We ran rigid-ion Morse (force field) on MgZn3O4 (P3m1) and found that its volume of the conventional unit cell is 93.88 Å³ and its number of atoms in the cell is 8. When Sn2I (P-3m1) is calculated with r2SCAN+rVV10, the volume of the conventional unit cell (Z = 2) is 245.0 Å³ and the volume per atom is 40.83 Å³. When RuAl14 (P42/mnm) is calculated with DFT-r2SCAN, the volume of the conventional unit cell (Z = 2) is 471.9 Å³. We ran DFT-r2SCAN on Li2InAl (Pmma) and found that its volume of the conventional unit cell is 142.1 Å³, its number of formula units Z is 2 and its volume per atom is 17.76 Å³. We ran r2SCAN+D4 on Ca2ZnCd3Ga2Al2 (C2) and found that its volume of the conventional unit cell is 423.7 Å³ and its number of formula units Z is 2. When PbSnSTe (R3m) is calculated with DFT-PBE, the volume of the conventional unit cell (hexagonal axes, Z = 3) is 363.8 Å³. When GaAl2As2P (Cm) is calculated with DFT-PBE, the volume of the conventional unit cell is 271.5 Å³ and the number of formula units Z is 2. When Nb2GaN (Cmcm) is calculated with DFT-r2SCAN, the volume of the conventional unit cell is 218.9 Å³ and the number of atoms in the cell is 16.